Simulation summary

| compound | symmetry | case | theory | remark | result |
|---|---|---|---|---|---|
| CuIr2Ba | Cm, monoclinic | - | PBEsol | - | N(E) within ~0.4 eV of E_F 0.835 states/eV per atom |
| Co2Sc2Pa | Immm, orthorhombic | - | r²SCAN | - | mean Bader effective charge Q_B of Pa 0.18 e; mean Bader effective charge Q_B of Sc 1.41 e; mean Bader effective charge Q_B of Co -1.50 e |
| AlGaZnTeSe3 | P1, triclinic | valence-band holes | HSE06+SOC | - | max. power factor/τ (Seebeck magnitude ≥ 100 μV/K, T = 300 K) 6.8 ×10¹⁰ W/(m K² s) |
| LaSiAs3 | Pna2_1, orthorhombic | (100) face, terminated by 2 As, with Si beneath | r²SCAN | - | theoretical forbidden gap width at the crystal surface 0.00 eV |
| Pd2CaSr2 | Immm, orthorhombic | - | r²SCAN | - | interband contribution to ε_2 at 0.5 eV 33; interband contribution to ε_2 at 0.75 eV 31; interband contribution to ε_2 at 1 eV 25; interband contribution to ε_2 at 1.25 eV 19; interband contribution to ε_2 at 1.5 eV 18; interband contribution to ε_2 at 2 eV 8.3 |
| Fm-3m Pb(100) on C2/m As2Te3(201) | - | - | r²SCAN+rVV10 | this method failed a lab check: work of separation | work per unit area to separate the interface into two free surfaces 0.47 J/m2 |
| a-Ge–Se (15 at.% Ge and 85 at.% Se) | - | - | r²SCAN+rVV10 | a learned potential made the glass | average Born effective charge of Ge 2.39 e; average Born effective charge of Se -0.42 e |
| In6W0.5Te0.5O12 | R-3, rhombohedral | randomly substituted solid solution | r²SCAN | - | formation energy -1.83 eV atom⁻¹ |
| Pt9Mn2Nb | P4/mmm, tetragonal | - | r²SCAN+SOC | - | orbital moment μ_L of Nb for spins parallel to the c axis 0.001 μB; orbital moment μ_L of Nb for spins parallel to the a axis 0.005 μB |
| Eu2BN2Br | R-3m, rhombohedral | - | r²SCAN | - | square root of the per-axis mean-square displacement (MSD) of Eu at 0 K 0.039 Å; square root of the per-axis mean-square displacement (MSD) of B at 0 K 0.062 Å; square root of the per-axis mean-square displacement (MSD) of N at 0 K 0.063 Å; square root of the per-axis mean-square displacement (MSD) of Br at 0 K 0.049 Å |
| CsKSb2STe2Se | P1 | - | PBEsol | - | mean electronic dielectric constant ε_∞ 7.387; mean long-wavelength refractive index 2.718 |
| C14H26CoO6 | P-1, triclinic | - | r²SCAN+rVV10 | - | specific heat c_v at 298 K 1.24 J/g·K |
| LaYGe3 | Cmcm | - | r²SCAN | - | density 6.27 g/cm3 |
| Hg3(SO4)2(OH)2·H2O | C2/c, monoclinic | - | r²SCAN+rVV10 | - | Pugh's ratio B/G 2.89; P-wave velocity V_P 3.42 km s⁻¹; shear-wave speed c_s 1.67 km s⁻¹; average sound velocity 1.87 km s⁻¹; θ_D 250 K; κ_ph,min 0.75 W/m-K |
| SnHgCu2Se2S2 | Fmm2, orthorhombic | valence-band holes | HSE06+SOC | - | largest ratio of power factor to scattering time at 300 K 12 ×10¹⁰ W/(m K² s); largest ratio of power factor to scattering time at 600 K 37 ×10¹⁰ W/(m K² s); largest ratio of power factor to scattering time at 900 K 64 ×10¹⁰ W/(m K² s) |
| rutile SnO2 | P42/mnm | Mg substituting for Sn, 1 in 8 | r²SCAN | - | a-axis lattice constant 4.773 Å; c-axis length 3.196 Å; mean distance between the dopant and its 6 nearest neighbours 2.071 Å; change in average atomic volume -0.047 % |